With r2SCAN, we obtain for InCo5La11 (C2/m) a net moment m per formula unit of 0.20 Bohr magnetons.
Calculations on Ni2Mn4GeSi (P-4m2) with r2SCAN yield a net moment m per formula unit of 0.6 Bohr magnetons.
With r2SCAN, we obtain for Ga5Co2Zr4 (P2/m) a net moment m per formula unit of 0.00 Bohr magnetons.
With r2SCAN, we obtain for ZnMg2BN3 (P63/mmc) a net moment m per formula unit of 0.00 Bohr magnetons.
Calculations on AlCr2Ta2C3 (P63/mmc) with EV93 (remark: another spin order may be lower) yield a net moment m per formula unit of 2.59 Bohr magnetons.
With HSE12s, we obtain for scheelite-type VGdO4 (remark: other calculations of this phase find no net moment) a net moment m per formula unit of 7.00 Bohr magnetons.
Calculations on Fe5NiNa3F18 (P321) with r2SCAN+U (remark: the magnetic order is undecided) yield a net moment m per formula unit of 5.00 Bohr magnetons.
With r2SCAN+D4, we obtain for Pt3Te4 (P-3m1) a net moment m per formula unit of 0.00 Bohr magnetons.
Calculations on GaPdMn (P-62m) with PBE (remark: another spin order may be lower) yield a net moment m per formula unit of 3.8 Bohr magnetons.
Calculations on Sn4Y12SiS28 (P1) with r2SCAN+rVV10 yield a net moment m per formula unit of 0.00 Bohr magnetons.
Calculations on BaSi3 (P63/mmc) with r2SCAN yield a net moment m per formula unit of 0.00 Bohr magnetons.
Calculations on tetragonal CoMg2H5 with r2SCAN yield a net moment m per formula unit of 0.00 Bohr magnetons.
Calculations on NaGe2N3 (Imm2) with r2SCAN yield a net moment m per formula unit of 0.00 Bohr magnetons.
Calculations on Hf2CrN3 (Immm) with WC (remark: another spin order may be lower) yield a net moment m per formula unit of 2.29 Bohr magnetons.
With TM, we obtain for ZnCoRhTa (F-43m) (remark: other calculations of this phase find no net moment) a net moment m per formula unit of 1.00 Bohr magnetons.
Calculations on Fe3Ca2NaO9 (P-3c1) with r2SCAN (remark: the magnetic order is undecided) yield a net moment m per formula unit of 10.99 Bohr magnetons.
With r2SCAN, we obtain for SrErCd4 (P6/mmm) (remark: 4f moments left out) a net moment m per formula unit of 0.00 Bohr magnetons.
Calculations on Ti2FeRh2CuAl2 (P-4m2) with r2SCAN yield a net moment m per formula unit of 0.00 Bohr magnetons.
Calculations on GaCu3O6 (Cmmm) with r2SCAN yield a net moment m per formula unit of 0.00 Bohr magnetons.
Calculations on MnHg2PN4 (Fmm2) with r2SCAN yield a net moment m per formula unit of 0.00 Bohr magnetons.
With HSE06, we obtain for anti-ThCr2Si2-type BiEr2O2 (I4/mmm) (remark: other calculations of this phase find no net moment) a net moment m per formula unit of 5.94 Bohr magnetons.
With PBE, we obtain for YSi (Fm-3m) a net moment m per formula unit of 0.00 Bohr magnetons.
Calculations on Ca2MgIn2As2Te2 (P63/mmc) with r2SCAN+rVV10 yield a net moment m per formula unit of 0.00 Bohr magnetons.
With r2SCAN, we obtain for AuPd3Fe2 (P4/mmm) a net moment m per formula unit of 7.28 Bohr magnetons.
With r2SCAN+rVV10, we obtain for Ga2SrTe4 (I422) a net moment m per formula unit of 0.00 Bohr magnetons.
With r2SCAN+rVV10, we obtain for ZrCl3 (P-62m) a net moment m per formula unit of 0.00 Bohr magnetons.
Calculations on CoCu2B2O6 (P21/c) with r2SCAN+U yield a net moment m per formula unit of 0.00 Bohr magnetons.
With HSE06, we obtain for In2MgCu2S5 (C2221) a net moment m per formula unit of 0.00 Bohr magnetons.
Calculations on ScMnLi3O3F2 (P3m1) with r2SCAN+U yield a net moment m per formula unit of 0.00 Bohr magnetons.
Calculations on CoPt3 (I4/mmm) with PBEsol yield a net moment m per formula unit of 2.68 Bohr magnetons.
Calculations on BeLiKF4 (P63) with PBE yield a net moment m per formula unit of 0.00 Bohr magnetons.
Calculations on Pt9Cr2Sb (P4/mmm) with r2SCAN yield a net moment m per formula unit of 6.56 Bohr magnetons.